DFT results

1. La2Co2SnC [Immm]: DFT (r2SCAN) energy above hull 108 meV/atom, cohesive energy 5.06 eV/atom, states at Fermi level 0.85 per eV per atom, unenhanced Sommerfeld coefficient 12.00 mJ/(mol K²), density 7.20 g/cm³, formation energy with spin-orbit coupling -0.369 eV/atom